Simulation summary

r2SCAN meta-GGA gives Zr2Ag (Immm) a crystallographic density D_x of 7.544 g cm⁻³, an avg. NN distance r_NN of 3.024 Å, a lattice parameter along the a axis of 3.257 Å, a cell length b of 3.262 Å, a lattice parameter c of 12.03 Å and a ⟨d⟩ from the Ag site to its 12 NNs of 3.103 Å.
r2SCAN meta-GGA gives K2PtNpO6 (I4/mmm) a plasma energy of 1.30 eV, a r.m.s. Fermi speed of 1.45 ×10⁵ m/s, a product of electrical resistivity ρ and carrier mean free path λ of 56.0 ×10⁻¹⁶ Ω m², a minimum plasma frequency of 0.25 eV, a maximum plasma frequency of 1.59 eV and a ρλ product along the best axis of 38.8 ×10⁻¹⁶ Ω m².
r2SCAN+rVV10 with HSE06 band edges gives a vacancy on the As sublattice in CuAu-ordered In0.5Al0.5As (P-4m2, #115) (optimal growth conditions for forming the defect) (remark: further charges may be stable) a defect formation energy at the valence band maximum (q = +3) of 2.10 eV, a defect formation energy at the valence band maximum (q = +2) of 2.05 eV, a defect formation energy at the valence band maximum (q = +1) of 1.61 eV, a defect formation energy at the valence band maximum (q = 0) of 2.68 eV, a defect formation energy at the valence band maximum (q = -1) of 3.74 eV and a defect formation energy at the valence band maximum (q = -2) of 5.46 eV.
r2SCAN meta-GGA gives MgBaGe (P4/nmm, #129) a calculated E_gap of 0.00 eV.
HSE06 hybrid DFT gives MoPaNa2O6 (C2/m, #12) a size of the largest magnetic moment inside any molybdenum atomic sphere of 0.50 μ_B.
HSE06 hybrid DFT gives Bi2Se4Cl7 (P-1, #2) a calculated lowest direct bandgap of 1.64 eV, a calculated band gap with SOC of 1.59 eV and a calculated minimum direct band gap with spin-orbit coupling of 1.62 eV.
r2SCAN meta-GGA gives In2Au4Ba (I4/mmm, #139) a Ba 5p orbital occupancy per atom of 6.0, a centre of gravity of the occupied Ba 5p states with respect to the Fermi energy of -13.58 eV, an Au 5d orbital occupancy per atom of 9.7, a centre of gravity of the occupied Au 5d states with respect to the Fermi energy of -4.62 eV, an In 5s orbital occupancy per atom of 1.3 and a centre of gravity of the occupied In 5s states with respect to the Fermi energy of -5.92 eV.
r2SCAN meta-GGA gives AgBiFe2O8 (P1, #1) a hull distance of 91 meV/atom, a cohesive energy of the solid of 4.03 eV atom⁻¹, a crystallographic density D_x of 6.07 g cm⁻³ and a formation energy E_f calculated with spin–orbit coupling (SOC) of -0.896 eV atom⁻¹.
r2SCAN meta-GGA gives Cu3PdBa2Sb4 (P-4m2, #115) an ε″ (interband, 0.5 eV) of 75, an ε″ (interband, 0.75 eV) of 47, an ε″ (interband, 1 eV) of 19, an ε″ (interband, 1.25 eV) of 7.5, an ε″ (interband, 1.5 eV) of 7.2 and an ε″ (interband, 2 eV) of 6.4.
r2SCAN meta-GGA predicts that InNi2Y4Ge4 (C2/m, #12) has a zz component of the Ni electric-field-gradient tensor in its principal axis system of -2.64 ×10²¹ V/m², an asymmetry parameter of the electric field gradient at Ni of 0.54, a Ni quadrupolar coupling constant C_Q (absolute value) of 10.3 MHz, a max. NQR freq. (Ni) of 5.42 MHz, a zz component of the In electric-field-gradient tensor in its principal axis system of -8.48 ×10²¹ V/m² and an asymmetry parameter of the electric field gradient at In of 0.46.
r2SCAN meta-GGA predicts that the (1 1 1) facet of Ru2FeTa (Fm-3m, #225) (top layer Fe, then Ru and, on the other side, top layer Ru, then Ta) has a mean surface energy γ of 3.07 J/m^2 and a mean direction-averaged surface stress (tensile positive) of 2.1 N/m.
TM predicts that RuNi6Cu5 (Immm) (remark: doubtful: it includes the strain energy of another functional's geometry) has a formation enthalpy of 0.08 eV atom⁻¹.
r2SCAN meta-GGA predicts that RhRuLaSi2 (I-4m2, #119) has a CIE L* of 74, a CIE 1976 a* coordinate of -1, a b* value of 5 and a C* of 5.
r2SCAN meta-GGA gives In4Pt2LaCa (Amm2, #38) a Ca-3d N(E_F) per eV per Ca atom of 0.33, a La-5d N(E_F) per eV per La atom of 0.85, a La-4f N(E_F) per eV per La atom of 0.077, a Pt-5d N(E_F) per eV per Pt atom of 0.16, an In-5s N(E_F) per eV per In atom of 0.062 and an In-5p N(E_F) per eV per In atom of 0.44.
r2SCAN+rVV10 predicts that AuMgLaTe3 (P2_1/m, #11) has a bulk modulus B_0 of 44 GPa.
r2SCAN+U gives MgV3O13P3 (P2_1/m, #11) a Bader partial charge averaged over Mg sites of 1.81 e, a Bader partial charge averaged over V sites of 2.02 e, a Bader partial charge averaged over P sites of 3.89 e and a Bader partial charge averaged over O sites of -1.50 e.